Computed values

ordered CsI$_{0.5}$Br$_{0.5}$ [R$\bar{3}$m, #166]
functional: DFT (r2SCAN)
r2SCAN gap without the coupling: 4.56 eV

KYP4O12 [C2/c]
functional: DFT (r2SCAN)
r2SCAN gap without the coupling: 6.31 eV